{"compound": "Cu2WS4", "space_group": "P-42m", "method": "r²SCAN with spin–orbit coupling", "intrinsic Seebeck coefficient along the a axis at 900 K [μV/K]": 192, "thermoelectric power of the undoped crystal parallel to the c axis at 900 K [μV/K]": -261}
{"compound": "Sc₂TeS₂", "space_group": "Immm", "method": "HSE06 with spin–orbit coupling", "intrinsic Seebeck coefficient along the a axis at 900 K [μV/K]": 630, "Sb (undoped, 900 K) [μV/K]": -470, "thermoelectric power of the undoped crystal parallel to the c axis at 900 K [μV/K]": -158}